Computed values

crystal  symmetry  theory  result
RbTl₂HCl₄  Fmm2  r2SCAN+SOC  valence spin splitting 0.00 meV; conduction spin splitting 8 meV; conduction spin splitting coefficient α 0.10 eV Å
beta-vanadium(V) oxide  P2₁/m  r2SCAN+SOC  valence spin splitting 0.00 meV; valence spin splitting coefficient α 0.00 eV Å; conduction spin splitting 0.00 meV; conduction spin splitting coefficient α 0.00 eV Å
KSrGeCl₅  C2/c  r2SCAN+SOC  valence spin splitting 0.00 meV; valence spin splitting coefficient α 0.00 eV Å; conduction spin splitting 0.00 meV; conduction spin splitting coefficient α 0.00 eV Å
Tl3PbI5  P212121  r2SCAN+SOC  valence spin splitting 24 meV; conduction spin splitting 140 meV
Na₂MgF₄  Pbam  r2SCAN+SOC  valence spin splitting 0.00 meV; valence spin splitting coefficient α 0.00 eV Å; conduction spin splitting 0.00 meV; conduction spin splitting coefficient α 0.00 eV Å
MgGa2GeN4  I-42m  r2SCAN+SOC  valence spin splitting 0.00 meV; conduction spin splitting 0.00 meV
CuAlGeS₄  I-4  r2SCAN+SOC  valence spin splitting 0.00 meV; valence spin splitting coefficient α 0.05 eV Å; conduction spin splitting 0.00 meV
rhodium vanadate (RhVO₄)  Pnc2  r2SCAN+SOC  valence spin splitting 9 meV; valence spin splitting coefficient α 0.15 eV Å; conduction spin splitting 21 meV